Simulation summary

trigonal NaLuF₄ in #143 | r2SCAN | bulk modulus B 91 GPa
orthorhombic CdAsP in #24 | r2SCAN | C44 37.8 GPa | C55 40.4 GPa | C66 33.3 GPa
orthorhombic Ca₃GeTe₄ in #31 | r²SCAN+rVV10 | hole effective mass along the c axis 0.55 m_e | mh* (∥ b) 0.61 m_e | hole effective mass along a 1.9 m_e
gamma′-Ni₃Al in #221 | r2SCAN | bulk modulus B 202 GPa; vs lab value: bulk modulus = 179.3 GPa (L1_2)
Th2RuIr3Si4 in P-4m2, 99Ru Mössbauer spectrum | r2SCAN | δIS (Ru, rel. to Ru metal) -0.31 mm/s | Ru quadrupole coupling constant 0.29 mm/s | Vzz(Ru) 3.78 ×10²¹ V/m² | EFG asymmetry (Ru) 0.00
IrO₂(110)/InSe monolayer junction | r²SCAN+rVV10 | work per unit area to rigidly separate the interface 0.596 J m⁻² | interfacial separation d_int 2.02 Å | contact work function 5.97 eV | change in vacuum level upon adsorption of the 2D material -1.00 eV
cubic GaAs | optB86b-vdW | formation energy -0.33 eV per atom; vs lab value: formation enthalpy = -17 kcal/mol (298 K)
tetragonal DyNiSb₂ in #129 | r2SCAN | volumetric mass density 8.73 g/cm³ | E_compound − E_competing phases 66 meV/atom | N(EF) 0.55 per eV per atom
monoclinic ZnIn₂S₄ in #10 | r²SCAN+rVV10 | mean Bader effective charge QB of Zn 0.96 e | mean Bader effective charge QB of In 1.41 e | mean Bader effective charge QB of S -0.94 e
anatase TiO₂ | r2SCAN | ε_inf 6.01 | lattice contribution to the static dielectric constant 41.0 | refraction index 2.45 | birefringence magnitude 0.090 | optical reflectivity at photon energies below Eg 0.177 | electronic polarizability volume 5.11 Å³ per formula unit; vs lab value: electronic permittivity = 6.25 (anatase, single crystal, from square of refractive index), refractive index = 2.5 (anatase), size of the birefringence = 0.073 (anatase, at 589 nm, uniaxial negative)
CsGaTe2 in I-42d | r2SCAN | bulk modulus B 20 GPa
rhombohedral ZrAl₈C₇ in #166 | HSE06 | calculated E_gap 0.30 eV
triclinic CuMgP₂O₇ in #2 | r2SCAN | formation energy -2.30 eV per atom
monoclinic NaVOF₄ in #14 | r2SCAN | Vzz(Na) 0.64 ×10²¹ V/m² | EFG asymmetry (Na) 0.92 | magnitude of e²qQ/h at the Na site 1.61 MHz | max. NQR freq. (Na) 0.910 MHz | Vzz(V) 1.22 ×10²¹ V/m² | EFG asymmetry (V) 0.99
trigonal Li₂AgF₃ in #164, at p = 1.5 GPa | EV93 | photon energy at which the absorption coefficient reaches 10 μm⁻¹ 4.164 eV | reflectance at 589 nm 7.103 % | index of refraction n for 589 nm light 1.727 | extinction coefficient at 589 nm 0.000 | index of refraction n for 193 nm light 1.563 | extinction coefficient at 193 nm 0.664
rhombohedral HfCl₂ in #160 | r²SCAN+rVV10 | volumetric mass density 6.67 g/cm³ | E_compound − E_competing phases 13 meV/atom | E_coh per atom 4.98 eV per atom
triclinic C₁₆H₂₀Cl₂NiO₁₀ in #2 | r²SCAN+rVV10 | magnitude of e²qQ/h at the Cl site 70.0 MHz | max. NQR freq. (Cl) 35.0 MHz
rhombohedral ScIn₂CrO₆ in #146 | r²SCAN+U | Ps 80.7 μC/cm² | barrier height for polarisation switching, upper bound 95.1 meV/atom | potential-well depth of the polar phase (upper limit) 50.5 meV/atom | upper bound on the theoretical polarization switching field 50.2 MV/cm | E_nonpolar − E_polar 50.5 meV/atom
rhombohedral Sr₃CaY₃Te₈ in #166 | r²SCAN+rVV10 | mean Bader effective charge QB of Sr 1.45 e | mean Bader effective charge QB of Ca 1.45 e | mean Bader effective charge QB of Y 1.83 e | mean Bader effective charge QB of Te -1.41 e
orthorhombic Sc₂SnO in #62 | r2SCAN | formation energy -1.94 eV per atom
monoclinic Gd₃As₂Te in #12 | r2SCAN | bulk modulus B 73 GPa
tetragonal PtNi₂In in #119 | r2SCAN | volumetric mass density 12.68 g/cm³ | ⟨dNN⟩ 2.699 Å | lattice parameter a 3.839 Å | c 7.591 Å | mean distance d_avg of the 12 nearest atoms from the In site 2.705 Å
Mg5RhIn2 in Amm2 | SevenNet-0 (machine-learned potential) | average volume per atom 20.2 Å^3/atom
cubic Ca₃SnBr₃ in #221 | r2SCAN | transport spin polarization (negative if minority spins dominate) -16 % | smallest principal plasma frequency 2.29 eV | ħω_p (largest principal component) 2.29 eV | ρλ figure of merit 33.9 10⁻¹⁶ Ω m² | minimum ρλ over the transport axes 33.9 10⁻¹⁶ Ω m² | ρλ along the worst axis 33.9 10⁻¹⁶ Ω m²
tetragonal BaGe₂As₂ in #105, temperature: 300, bands: hse06, carriers: electrons, doping: 19 | r²SCAN's bands fitted to HSE06's (with spin-orbit coupling) | SOC-included HSE06 gap of the input bands 0.70 eV
hexagonal BaPd₄Ga₆ in #187 | r2SCAN | width of the hyperbolic frequency range 0.00 eV | ⟨ε2^inter⟩ (800–2500 nm) 55
CdAlSbS in R3m, Sb on S's site, in the growth that favours it most | r²SCAN+rVV10 with HSE06 band edges (remark: further charges may be stable) | formation energy ΔEf with the Fermi level at the center of the bandgap 0.46 eV
GeSb4S7 in P21/m, interstitial H | r²SCAN+rVV10 with HSE06 band edges | (1+/1-) level relative to the valence band maximum 1.06 eV | (1+/1-) level's depth below the conduction band minimum 0.57 eV
MnNi2 in I4/mmm, compare: mixture | LDA | V_LDA 10.25 Å^3/atom | formation energy in the local density approximation -0.015 eV per atom | LDA max. site moment 2.17 μ_B
tetragonal Sr₂RhCu₃Sn₄ in #115 | r2SCAN | occupation n_4d per Rh atom 8.6 | occupied Rh 4d band centre relative to EF -2.22 eV | occupation n_3d per Cu atom 9.8 | occupied Cu 3d band centre relative to EF -3.24 eV | occupation n_5s per Sn atom 1.6 | occupied Sn 5s band centre relative to EF -7.51 eV
NdZn(110) [Pm3̄m] on top of Mo₃Ga(110) [Pm3̄n] | r²SCAN+rVV10 | separation work 3.61 J m⁻² | minimum interfacial distance 2.61 Å | work function difference (NdZn minus Mo₃Ga) -0.975 eV
hexagonal La₃MnBi₅ in #193 | r²SCAN+rVV10 | occupation n_5d per La atom 2.1 | occupation n_4f per La atom 0.2 | occupied La 4f band centre relative to EF -1.18 eV | occupation n_3d per Mn atom 5.5 | occupied Mn 3d band centre relative to EF -3.45 eV | occupation n_6s per Bi atom 1.7